{"formula": "Mo3Cr", "sg": "Cmmm, no. 65", "xc": "r2SCAN", "average partial charge on molybdenum by Bader partitioning [e]": -0.08, "average partial charge on chromium by Bader partitioning [e]": 0.23}
{"formula": "Zr3GeC2", "sg": "P63/mmc, no. 194", "xc": "r2SCAN", "average partial charge on zirconium by Bader partitioning [e]": 1.80, "average partial charge on germanium by Bader partitioning [e]": -1.17, "average partial charge on carbon by Bader partitioning [e]": -2.11}